DFT results

| Crystal | Space group | Method | Remark | Formation energy [eV/atom] |
|---|---|---|---|---|
| Sc4Ag2NiAl | R-3m | PBEsol | - | -0.38 |
| Cd3SnS3Te | Amm2, no. 38 | SCAN | doubtful: it includes the strain energy of another functional's geometry | -0.47 |
| Ti2Ni2Be15 | R-3m | r2SCAN | - | -0.26 |
| Y3CuAl3Sn2 | P-62m, no. 189 | optB88-vdW | - | -0.60 |